DFT results

K₃WOS₃Cl (Pca2₁) by r2SCAN+rVV10 => Cl-site V_zz 0.94 ×10²¹ V/m², asymmetry parameter of the electric field gradient at Cl 0.47, size of the Cl NMR quadrupolar coupling C_Q 1.85 MHz, highest ν_NQR(Cl) 0.958 MHz
Ce3ScO4Br4 (Amm2) by r2SCAN+rVV10 => Sc-site V_zz 7.27 ×10²¹ V/m², asymmetry parameter of the electric field gradient at Sc 0.55, size of the Sc NMR quadrupolar coupling C_Q 38.7 MHz, highest ν_NQR(Sc) 8.03 MHz
TbRu₃B₂ (P6/mmm) by DFT-r2SCAN => Ru-site V_zz -6.70 ×10²¹ V/m², asymmetry parameter of the electric field gradient at Ru 0.81, size of the Ru NMR quadrupolar coupling C_Q 74.5 MHz, highest ν_NQR(Ru) 20.3 MHz, B-site V_zz -0.16 ×10²¹ V/m², asymmetry parameter of the electric field gradient at B 0.00
Nb₁₂MoAl₃ (Pmmm) by DFT-r2SCAN => Mo-site V_zz 1.90 ×10²¹ V/m², asymmetry parameter of the electric field gradient at Mo 0.90, size of the Mo NMR quadrupolar coupling C_Q 1.01 MHz, highest ν_NQR(Mo) 0.271 MHz
La₂Mg₂Ni₁₅ (R-3m) by DFT-r2SCAN => La-site V_zz 11.6 ×10²¹ V/m², asymmetry parameter of the electric field gradient at La 0.00, size of the La NMR quadrupolar coupling C_Q 57.9 MHz, highest ν_NQR(La) 12.4 MHz, Mg-site V_zz 2.21 ×10²¹ V/m², asymmetry parameter of the electric field gradient at Mg 0.00
SrSmCuTe₃ (Cmcm) by r2SCAN+rVV10 => Sr-site V_zz -2.69 ×10²¹ V/m², asymmetry parameter of the electric field gradient at Sr 0.43, size of the Sr NMR quadrupolar coupling C_Q 19.9 MHz, highest ν_NQR(Sr) 3.26 MHz, Cu-site V_zz 0.62 ×10²¹ V/m², asymmetry parameter of the electric field gradient at Cu 0.87
CaPd4Zn2 (Fmmm) by DFT-r2SCAN => Ca-site V_zz 2.01 ×10²¹ V/m², asymmetry parameter of the electric field gradient at Ca 0.79, size of the Ca NMR quadrupolar coupling C_Q 1.99 MHz, highest ν_NQR(Ca) 0.398 MHz, Zn-site V_zz -5.83 ×10²¹ V/m², asymmetry parameter of the electric field gradient at Zn 0.03
NH₄Ti(C₂O₄)₂·2H₂O (P6₄22) by r2SCAN+U+rVV10 => N-site V_zz -0.27 ×10²¹ V/m², asymmetry parameter of the electric field gradient at N 0.40, size of the N NMR quadrupolar coupling C_Q 0.131 MHz, highest ν_NQR(N) 0.112 MHz, Ti-site V_zz -7.65 ×10²¹ V/m², asymmetry parameter of the electric field gradient at Ti 0.67
CuSc5Se8 (F-43m) by DFT-r2SCAN => Cu-site V_zz 0.00 ×10²¹ V/m²
CaW₂Al₄ (I4/mmm) by DFT-r2SCAN => Ca-site V_zz 0.51 ×10²¹ V/m², asymmetry parameter of the electric field gradient at Ca 0.00, size of the Ca NMR quadrupolar coupling C_Q 0.508 MHz, highest ν_NQR(Ca) 0.109 MHz, W-site V_zz -32.3 ×10²¹ V/m², asymmetry parameter of the electric field gradient at W 0.00
Sc₂SnSe₄ (C2/m) by r2SCAN+rVV10 => Sc-site V_zz -0.45 ×10²¹ V/m², asymmetry parameter of the electric field gradient at Sc 0.61, size of the Sc NMR quadrupolar coupling C_Q 2.38 MHz, highest ν_NQR(Sc) 0.489 MHz, Sn-site V_zz -3.21 ×10²¹ V/m², asymmetry parameter of the electric field gradient at Sn 0.34
C₁₆H₁₄N₂OS (P2₁) by r2SCAN+rVV10 => O-site V_zz -18.0 ×10²¹ V/m², asymmetry parameter of the electric field gradient at O 0.39, size of the O NMR quadrupolar coupling C_Q 11.2 MHz, highest ν_NQR(O) 3.26 MHz, S-site V_zz -21.9 ×10²¹ V/m², asymmetry parameter of the electric field gradient at S 0.78
melilite-type Ho₂Be₂GeO₇ by DFT-r2SCAN => Be-site V_zz -0.45 ×10²¹ V/m², asymmetry parameter of the electric field gradient at Be 0.68, size of the Be NMR quadrupolar coupling C_Q 0.570 MHz, highest ν_NQR(Be) 0.306 MHz
MgZr₃ (P4/mmm) by DFT-r2SCAN => Mg-site V_zz -1.00 ×10²¹ V/m², asymmetry parameter of the electric field gradient at Mg 0.00, size of the Mg NMR quadrupolar coupling C_Q 4.83 MHz, highest ν_NQR(Mg) 1.45 MHz
V₃Rh₂Pt₃ (Immm) by DFT-r2SCAN => Rh-site V_zz -1.75 ×10²¹ V/m², asymmetry parameter of the electric field gradient at Rh 0.60
Gd2GaSbO7 (Imma) by DFT-r2SCAN => Ga-site V_zz -5.60 ×10²¹ V/m², asymmetry parameter of the electric field gradient at Ga 0.61, size of the Ga NMR quadrupolar coupling C_Q 23.2 MHz, highest ν_NQR(Ga) 12.3 MHz, Sb-site V_zz 13.3 ×10²¹ V/m², asymmetry parameter of the electric field gradient at Sb 0.28
Ca5MnP4 (Cm) by DFT-r2SCAN => Mn-site V_zz 1.20 ×10²¹ V/m², asymmetry parameter of the electric field gradient at Mn 0.12, size of the Mn NMR quadrupolar coupling C_Q 9.60 MHz, highest ν_NQR(Mn) 2.87 MHz
Zr3Rh5Si2 (P4/mbm) by DFT-r2SCAN => Si-site V_zz -1.76 ×10²¹ V/m², asymmetry parameter of the electric field gradient at Si 0.20
alpha-MgAgSb by DFT-r2SCAN => Mg-site V_zz -0.43 ×10²¹ V/m², asymmetry parameter of the electric field gradient at Mg 0.48, size of the Mg NMR quadrupolar coupling C_Q 2.05 MHz, highest ν_NQR(Mg) 0.589 MHz, Sb-site V_zz 6.81 ×10²¹ V/m², asymmetry parameter of the electric field gradient at Sb 0.20
Cs₃TlW₂S₈ (P-3m1) by r2SCAN+rVV10 => Tl-site V_zz -4.79 ×10²¹ V/m², asymmetry parameter of the electric field gradient at Tl 0.00, W-site V_zz -5.69 ×10²¹ V/m², asymmetry parameter of the electric field gradient at W 0.00
CrHfNbO6 (P42nm) by r2SCAN+U => Cr-site V_zz 0.92 ×10²¹ V/m², asymmetry parameter of the electric field gradient at Cr 0.44, size of the Cr NMR quadrupolar coupling C_Q 3.34 MHz, highest ν_NQR(Cr) 1.72 MHz, Hf-site V_zz 15.7 ×10²¹ V/m², asymmetry parameter of the electric field gradient at Hf 0.47
Sc₂(CN₂)₃ (C2/m) by DFT-r2SCAN => Sc-site V_zz -0.96 ×10²¹ V/m², asymmetry parameter of the electric field gradient at Sc 0.25, size of the Sc NMR quadrupolar coupling C_Q 5.10 MHz, highest ν_NQR(Sc) 1.09 MHz
CoFeTa4O12 (Cmmm) by r2SCAN+U => Co-site V_zz -9.16 ×10²¹ V/m², asymmetry parameter of the electric field gradient at Co 0.18, size of the Co NMR quadrupolar coupling C_Q 93.1 MHz, highest ν_NQR(Co) 19.9 MHz, Fe-site V_zz 17.2 ×10²¹ V/m², asymmetry parameter of the electric field gradient at Fe 0.28
VPdPtAu (P4mm) by DFT-r2SCAN => V-site V_zz 3.59 ×10²¹ V/m², size of the V NMR quadrupolar coupling C_Q 4.52 MHz, highest ν_NQR(V) 0.964 MHz, Pd-site V_zz 2.47 ×10²¹ V/m², asymmetry parameter of the electric field gradient at Pd 0.48
FeBPO₄(OH)₂ (P3₂21) by r2SCAN+U => B-site V_zz -0.60 ×10²¹ V/m², asymmetry parameter of the electric field gradient at B 0.52, size of the B NMR quadrupolar coupling C_Q 0.584 MHz, highest ν_NQR(B) 0.305 MHz, P-site V_zz -2.75 ×10²¹ V/m², asymmetry parameter of the electric field gradient at P 0.60
MgCu₄Sb (F-43m) by DFT-r2SCAN => Mg-site V_zz 0.00 ×10²¹ V/m², Cu-site V_zz -7.33 ×10²¹ V/m², asymmetry parameter of the electric field gradient at Cu 0.00, size of the Cu NMR quadrupolar coupling C_Q 39.0 MHz, highest ν_NQR(Cu) 19.5 MHz, Sb-site V_zz 0.00 ×10²¹ V/m²
MoCrRuPt (Pmmm) by DFT-r2SCAN => Mo-site V_zz 2.26 ×10²¹ V/m², size of the Mo NMR quadrupolar coupling C_Q 1.20 MHz, Cr-site V_zz -0.80 ×10²¹ V/m², asymmetry parameter of the electric field gradient at Cr 0.52
CaNbO4 (P-1) by DFT-r2SCAN => Ca-site V_zz -1.74 ×10²¹ V/m², asymmetry parameter of the electric field gradient at Ca 0.79, size of the Ca NMR quadrupolar coupling C_Q 1.72 MHz, highest ν_NQR(Ca) 0.344 MHz, Nb-site V_zz 6.10 ×10²¹ V/m², asymmetry parameter of the electric field gradient at Nb 0.31
C₁₈H₁₀Cl₂CuN₄ (P-1) by r2SCAN+rVV10 => Cu-site V_zz -8.82 ×10²¹ V/m², asymmetry parameter of the electric field gradient at Cu 0.09, size of the Cu NMR quadrupolar coupling C_Q 46.9 MHz, highest ν_NQR(Cu) 23.5 MHz
CrNi₂Zn (P4/mmm) by DFT-r2SCAN => Cr-site V_zz -0.77 ×10²¹ V/m², asymmetry parameter of the electric field gradient at Cr 0.00, size of the Cr NMR quadrupolar coupling C_Q 2.81 MHz, highest ν_NQR(Cr) 1.40 MHz, Ni-site V_zz 0.93 ×10²¹ V/m², asymmetry parameter of the electric field gradient at Ni 0.00
AgZn₂AlTe₄ (I-42m) by r2SCAN+rVV10 => Ag-site V_zz 1.30 ×10²¹ V/m², asymmetry parameter of the electric field gradient at Ag 0.00, Zn-site V_zz 0.66 ×10²¹ V/m², asymmetry parameter of the electric field gradient at Zn 0.00, size of the Zn NMR quadrupolar coupling C_Q 1.94 MHz, highest ν_NQR(Zn) 0.583 MHz
Ce₄Si₃S₁₂ (R3c) by DFT-r2SCAN => Si-site V_zz 2.02 ×10²¹ V/m², asymmetry parameter of the electric field gradient at Si 0.70